We ran r²SCAN on rhombohedral rubidium magnesium gallium fluoride (RbMg2GaF6) in R3m, rhombohedral and found that its total magnetic moment is 0.00 μB/formula unit.

We ran r²SCAN on orthorhombic calcium copper oxide (CaCu4O3) in Ima2, orthorhombic and found that its magnetic moment is 0.00 μB/formula unit.

When FeCoNi2 in P-3m1 is calculated with PBE (remark: another spin order may be lower), the magnetic moment per formula unit is 5.46 μB.

We ran r²SCAN+U on tetragonal gallium chromium tungsten oxide (GaCrWO6) in P42nm, tetragonal and found that its net magnetic moment per formula unit is 0.00 μB.

We ran optB88-vdW on tetragonal intermetallic HfAu2 in I4/mmm, tetragonal and found that its net moment per formula unit is 0.00 μB.

When orthorhombic rubidium lead oxide (Rb2PbO3) in Pnma, orthorhombic is calculated with r²SCAN, the net magnetic moment per formula unit is 0.00 μB.

We ran r²SCAN on tetragonal intermetallic PaMn2 in I4/mmm, tetragonal and found that its magnetic moment is 0.00 μB per formula unit.

We ran r²SCAN+rVV10 on rhombohedral zinc palladium chloride (ZnPdCl6) in R3, rhombohedral and found that its net moment is 0.00 μB/formula unit.

We ran r²SCAN on Pt2CoCu4 in C2/m (remark: another spin order may be lower) and found that its total magnetic moment is 1.91 μB/formula unit.

We ran r²SCAN on monoclinic cobalt zinc tantalum oxide (CoZn2Ta2O8) in C2/c, monoclinic and found that its total magnetic moment is 3.00 μB per formula unit.

When trigonal thallium nickel palladium selenide (Tl2NiPd3Se6) in P-3m1, trigonal is calculated with r²SCAN, the magnetic moment per formula unit is 0.00 μB.

When hexagonal intermetallic BaMn2Al9 in P6/mmm, hexagonal is calculated with r²SCAN, the magnetic moment is 3.79 μB/formula unit.

When NbAu7 in Pmmm is calculated with r²SCAN, the net moment is 0.00 μB/formula unit.

We ran r²SCAN on cubic intermetallic ScMnNi4 in F-43m, cubic and found that its magnetic moment per formula unit is 5.62 μB.

When AgXeI in P4/nmm is calculated with r²SCAN+D4, the magnetic moment per formula unit is 0.00 μB.

We ran r²SCAN on Na4Ag2Fe3O6 in C2/c and found that its magnetic moment is 0.00 μB/formula unit.

When orthorhombic intermetallic Ru3Co in Pmm2, orthorhombic is calculated with PBEsol, the net magnetic moment is 0.33 μB per formula unit.

When orthorhombic BaO3Pb is calculated with r²SCAN0, the magnetic moment per formula unit is 0.00 μB.

We ran PBE on cubic iron carbide (Fe4C) in P-43m, cubic (remark: another spin order may be lower) and found that its magnetic moment per formula unit is 8.38 μB.

When triclinic lanthanum tungsten manganese oxide (LaW2MnO8) in P-1, triclinic is calculated with PBE+U (remark: another spin order may be lower), the magnetic moment per formula unit is 4.00 μB.

We ran r²SCAN on Lu2ScBi3 in P63/mcm and found that its magnetic moment is 0.00 μB per formula unit.

When tetragonal cesium calcium fluoride (Cs2CaF4) in I4/mmm, tetragonal is calculated with r²SCAN+rVV10, the net magnetic moment per formula unit is 0.00 μB.

When BaLaYHfO6 in P21 is calculated with r²SCANh, the magnetic moment per formula unit is 0.00 μB.

We ran PBEsol on tetragonal intermetallic Co3Cu4 in I4mm, tetragonal (remark: another spin order may be lower) and found that its total magnetic moment per formula unit is 4.66 μB.